Computed values

Q: What does DFT-r2SCAN give for CaAg3Zn [I4mm] (remark: metallic, and in good metals electrons carry most of the heat)?
A: The K/G is 5.30, the longitudinal sound velocity is 3.45 km s⁻¹, the shear wave velocity is 1.34 km s⁻¹, the average elastic wave velocity vm is 1.52 km s⁻¹, the TD is 164 K and the minimum lattice contribution to the thermal conductivity is 0.45 W/m·K.

Q: What does DFT-r2SCAN give for a neutral chromium-site vacancy in tetragonal Al2MnCr2Mo [P4mm, no. 99] (lattice site 1a (0 0 0.36), μ_Cr at the Cr-rich limit)?
A: The formation energy before relaxation is 1.61 eV and the variation of the total magnetic moment is 2.5 μ_B.

Q: What does DFT-r2SCAN give for ZrNiRuAl [F-43m]?
A: The number of 4d electrons per zirconium atom in filled states is 3.1, the zirconium 4d band centre (filled states only, Fermi level at zero) is -3.07 eV, the number of 3d electrons per nickel atom in filled states is 8.8, the nickel 3d band centre (filled states only, Fermi level at zero) is -2.58 eV, the number of 4d electrons per ruthenium atom in filled states is 7.5 and the ruthenium 4d band centre (filled states only, Fermi level at zero) is -2.62 eV.

Q: What does r2SCAN+SOC give for monoclinic Cd2Rb2PoO6 [C2/m, no. 12]?
A: The spin splitting of the valence band is 0.00 meV, the valence-band spin-splitting strength αv is 0.00 eV Å, the spin splitting of the conduction band is 0.00 meV and the spin-splitting coefficient αCB is 0.00 eV Å.

Q: What does r2SCAN+SOC give for holes in the valence band of triclinic C8HCsN4O2 [P-1, no. 2]?
A: The Seebeck coefficient at 600 K and a carrier concentration of 1e+18 cm⁻³ is 740 uV/K, the Seebeck coefficient at 600 K and a carrier concentration of 1e+19 cm⁻³ is 542 uV/K, the Seebeck coefficient at 600 K and a carrier concentration of 1e+20 cm⁻³ is 344 uV/K and the Seebeck coefficient at 600 K and a carrier concentration of 1e+21 cm⁻³ is 146 uV/K.

Q: What does DFT-r2SCAN give for tetragonal CuPt8 [I4/mmm, no. 139]?
A: The atomic volume is 14.9 Å³ per atom.

Task: estimate the HSE06, on the structure from r2SCAN+U result for triclinic V4Ga2O11 [P-1, no. 2].
Answer: electronic dielectric constant 5.47

Q: What does r2SCAN with HSE06 band edges give for substitutional magnesium on the yttrium site in thortveitite-type YDS (at the chemical potential limit most favorable to the defect) (remark: further charges may be stable)?
A: The formation energy (charge 0, Fermi level at VBM) is 1.86 eV and the formation energy (charge -1, Fermi level at VBM) is 3.53 eV.

Q: What does DFT-r2SCAN give for monoclinic CaAuSe2O6 [C2/c, no. 15]?
A: The effective electron mass in the b direction is 4.7 m_e.

Task: estimate the TM result for tetragonal Al3InAg12 [P4/mmm, no. 123] (remark: doubtful).
Answer: density of states within about 0.4 eV of the Fermi energy 0.324 states/eV per atom

Q: What does r2SCAN+rVV10 give for tetragonal SrHAt [P4/nmm, no. 129]?
A: The formation enthalpy is -1.25 eV/atom.

Q: What does r2SCAN+SOC give for substitutional mercury on the gallium site in rhombohedral GaZn3Ni3 [R-3m, no. 166] (substituted fraction x = 1/4)?
A: The density of states within about 0.4 eV of the Fermi energy is 0.426 states/eV per atom.

Q: What does r2SCAN+rVV10 give for monoclinic InBa5Br5 [C2/m, no. 12]?
A: The density of states at the Fermi level is 0.21 per eV per atom.

Q: What does r2SCAN with HSE06 band edges give for a lanthanum-site vacancy in orthorhombic Zn3LaAs3 [Pnma, no. 62]?
A: The (−/0) charge transition level above the VBM is 0.01 eV, the (−/0) charge transition level below the CBM is 0.44 eV, the (2−/−) charge transition level above the VBM is 0.03 eV, the (2−/−) charge transition level below the CBM is 0.42 eV, the (3−/2−) charge transition level above the VBM is 0.06 eV and the (3−/2−) charge transition level below the CBM is 0.38 eV.

Q: What does r2SCAN+rVV10 give for triclinic HgGeMoBr6 [P-1, no. 2]?
A: The magnetic moment is 0.00 μB per atom.

Task: estimate the PET-OMat-S (machine-learned potential) result for a neutral indium antisite on the tantalum site (site 2 of 2) in monoclinic In2Ta3Se6 [C2, no. 5] (supercell size: 33 atoms, reference: pure elements).
Answer: energy of formation 2.67 eV

Q: What does r2SCAN+rVV10 give for BaSr2ThSe7 [Imm2]?
A: The principal EFG component Vzz at the Ba site is -2.19 ×10²¹ V/m², the η of the EFG at Ba is 0.96, the Ba NQCC (absolute value) is 12.5 MHz, the highest NQR transition frequency for Ba is 7.15 MHz, the principal EFG component Vzz at the Sr site is 1.90 ×10²¹ V/m² and the η of the EFG at Sr is 0.56.

Q: What does DFT-r2SCAN give for trigonal Nb6BiTe8 [P-3, no. 147]?
A: The number of 6s electrons per bismuth atom in filled states is 2.0, the bismuth 6s band centre (filled states only, Fermi level at zero) is -10.93 eV, the number of 6p electrons per bismuth atom in filled states is 3.0, the bismuth 6p band centre (filled states only, Fermi level at zero) is -2.28 eV, the number of 4d electrons per niobium atom in filled states is 4.4 and the niobium 4d band centre (filled states only, Fermi level at zero) is -2.30 eV.

Task: estimate the DFT-PBEsol result for a (100)-oriented surface of tetragonal Al4Ag2Ni [I4mm, no. 107] (thickness t = 7.1 Å) (remark: doubtful: the cells may differ in a second way, such as a distortion that only some of them made, so their differences needn't come from the stated change).
Answer: WF 4.28 eV

Task: estimate the DFT-PBEsol result for PbTe [P63/mmc] (-1.2% biaxial strain in the (11-20) plane).
Answer: lowest zone-center optical phonon frequency (negative if imaginary) 40.79 cm^-1

Task: estimate the r2SCAN+rVV10 result for monoclinic AcBrCl2 [Pm, no. 6].
Answer: electron m* at 6° relative to the a axis 0.75 m_e, electron effective mass along a direction 6° from the reciprocal axis c* 0.76 m_e and effective electron mass in the b direction 0.95 m_e

Q: What does r2SCAN+U give for Y2NiSiO6 [C2/c] (remark: the magnetic order is undecided)?
A: The maximum local magnetic moment is 1.70 μ_B, the μ_0M_s is 0.18 T and the energy of the lowest non-ferromagnetic order relative to the ferromagnetic state is 0.0 meV per magnetic atom.

Task: estimate the DFT-r2SCAN result for Mg4HfPd15 [P4/mmm].
Answer: atomic volume 15.3 Å³ per atom

Q: What does DFT-PBEsol give for alpha-cadmium indium selenide (remark: doubtful)?
A: The one-third of the trace of the high-frequency dielectric tensor is 8.023 and the long-wavelength refractive index n∞ averaged over polarisation directions is 2.833.